Q: What does vdW-DF3-opt1 give for orthorhombic calcium indium iodide CaInI3 (space group Cmcm)?
A: The unit-cell volume (20 atoms) is 757.9 Å³.

Task: estimate the r²SCAN result for CaAg2 (space group C2/m).
Answer: cell volume (12 atoms) 276.1 Å³ and volume per atom 23.01 Å³

Task: estimate the r²SCAN result for monoclinic ordered AgIn0.5Ga0.5O2 (space group C2/m).
Answer: unit cell volume (16 atoms) 213.3 Å³

Task: estimate the GGA-PBE result for trigonal Te.
Answer: unit cell volume (3 atoms) 104.0 Å³